Simulation summary

r²SCAN run on La3Zn4Ge4 (C2/m) finished: worst-axis ρ0λ = 48.3 ×10⁻¹⁶ Ω m²
r²SCAN+U+rVV10 run on KNiScCl₆ (P312) finished: Ni magnetic moment = 1.69 μ_B, Cl magnetic moment = 0.04 μ_B
r²SCAN+rVV10 run on Li₂ThI₆ (P-31c) finished: ⟨q_Bader⟩(Li) = 0.91 e, ⟨q_Bader⟩(Th) = 2.25 e, ⟨q_Bader⟩(I) = -0.68 e
LDA run on PdGeS₄ (P-1) finished: theoretical band gap = 0.2 eV
r²SCAN+rVV10 with HSE06 band edges run on ordered Mg₀.₂Cd₀.₈S (R3m), Cd on the Mg site, in the growth regime where the defect forms most readily (remark: Its formation energy is below zero at every Fermi level, so either the crystal takes up this defect in bulk, or a competing phase that would limit it isn't listed) finished: formation energy ΔEf with the Fermi level at the center of the bandgap = -0.11 eV
GGA-PBEsol run on Ba2LiO2Br (R-3m), on the lattice of Sr2LiO2Br finished: lowest zone-centre optic mode frequency (negative when imaginary) = 44.19 cm⁻¹, average electronic part of the relative permittivity = 3.747, long-wavelength index of refraction (isotropic average) = 1.936, birefringence n∥ − n⊥ relative to the optic axis = -0.166
r²SCAN with HSE06 band edges run on KH₄F₅ (I4₁/a), K vacancy defect (remark: further charges may be stable) finished: ZPL of the conduction-band-to-defect transition (initial charge state 0) = 6.00 eV, Franck–Condon relaxation energy on electron trapping by the 0 charge state = 3.64 eV, photoluminescence peak energy for radiative recombination of a conduction-band electron with the defect in charge state 0 = 2.36 eV, 300 K emission peak width (FWHM) for capture of a CBM electron by the 0 charge state = 1.76 eV
r²SCAN+rVV10 run on LaScSb (I4/mmm), (001) surface, ending in La over Sb finished: local magnetic moment of the topmost La atoms = 0.24 μ_B, local magnetic moment of the topmost Sc atoms = 0.67 μ_B
r²SCAN+rVV10 with HSE06 band edges run on Zn(0001)/La₂SiO₅(−101) interface finished: ΦBn = 2.47 eV
r²SCAN run on VPt8 (I4/mmm) finished: density of states at the Fermi level = 1.00 per eV per atom
r²SCAN run on Sr2Au3Ga (Pmm2) finished: shortest Au–Ga bond length = 2.56 Å, nearest-neighbour spacing d(Au–Au) = 2.79 Å, shortest Sr–Au bond length = 3.25 Å
r²SCAN+rVV10 run on C₂₀H₁₁ClN₂O₂ (P-1) finished: E above hull = 279 meV per atom, energy of cohesion = 5.52 eV/atom, calculated density = 1.58 g cm⁻³
r²SCAN run on ordered Sr₀.₂₅Ca₀.₇₅HfO₃ (Pm) finished: total (electronic + ionic) dielectric constant = 30
r²SCAN+U run on alpha-Co2P2O7 (P21/c), at 600 K finished: lattice thermal conductivity κL = 2.2 W/m-K, lattice thermal conductivity without isotope scattering = 2.2 W/m-K, lattice contribution to the thermal conductivity with 100 nm grains = 1.9 W/m-K, phonon thermal diffusivity = 0.67 mm²/s, isochoric heat capacity Cv = 3.24 MJ/(m³ K), heat-capacity-weighted anharmonic phonon linewidth as a percentage of frequency = 4.6
r²SCAN+rVV10 run on CsCuPaTe₄ (P2₁/m) finished: unsigned quadrupole coupling constant (QCC) of Cu = 17.3 MHz, highest zero-field quadrupole resonance frequency of the Cu nuclei = 8.88 MHz
r²SCAN+rVV10 with HSE06 band edges run on LaGaTe₂ (P2₁/m), H interstitial defect, in the growth regime where the defect forms most readily (remark: further charges may be stable) finished: formation energy ΔEf with the Fermi level at the center of the bandgap = 1.25 eV
HSE06+D3 run on Ca₂PbCl₆ (P-31m), biaxially strained by +0.75% in the (0001) plane finished: theoretical band gap = 5.1 eV
r²SCAN run on ScRu/SiGe(110) finished: energy per unit interface area = -1.18 J m⁻²
r²SCAN+rVV10 run on Tm(OH)₂Cl (P2₁/m) finished: effective mass of electrons = 1.00 mₑ
r²SCAN+rVV10 run on Ba3Hf2Se7 (I4/mmm) finished: E above hull = 50 meV per atom, energy of cohesion = 5.22 eV/atom, calculated density = 6.18 g cm⁻³, ΔEf with SOC = -1.972 eV/atom
r²SCAN run on Sc₅Au₄Al (P4/mmm) finished: unscreened Drude plasma energy = 4.50 eV, lowest unscreened intraband plasma energy over electric-field directions = 3.54 eV, lowest-energy plasmon = 12.22 eV, −ε′/ε″ (633 nm) = 0.28, absorptance averaged over the solar spectrum in the opaque limit = 44 %, luminous transmittance of a 10 nm thick film = 43 %
r²SCAN+rVV10 run on BaCuCrTe₃ (P2₁/m) finished: rigidity modulus = 22.8 GPa, modulus of elasticity = 57.8 GPa, Poisson ratio = 0.27, calculated density = 6.25 g cm⁻³, bulk modulus = 39.7 GPa, universal anisotropic index = 1.9
r²SCAN+rVV10 and r²SCAN run on aluminum monotelluride (R3m) finished: elastic stiffness C11 = 77.7 GPa, elastic stiffness C12 = 20.7 GPa, elastic stiffness C13 = 8.9 GPa, elastic stiffness C33 = 27.7 GPa, elastic stiffness C44 = 8.4 GPa, elastic stiffness C14 = 2.1 GPa
r²SCAN run on ordered Mg₀.₅Hg₀.₂₅Zn₀.₂₅S (I-42m), small hole polaron (remark: no self-trapped carrier was found) finished: trapping energy = 0.00 eV